Simulation summary

1. SrLaFeSnO6 in Pc: r2SCAN+rVV10 (remark: not the ground state) conventional cell volume 253.4 Å³, number of atoms in the cell 20